Calculated properties

With SCAN, we obtain for MgSc2Ru (P4/mmm) a unit cell volume of 80.35 Å³ and a number of atoms in the cell of 4.